LDA gives monoclinic BiSbTe₂I₂ in Pm (remark: doubtful: it includes the strain energy of another functional's geometry) a mixing energy relative to BiTeI and SbTeI in the P3m1 structure of 0.630 meV/atom.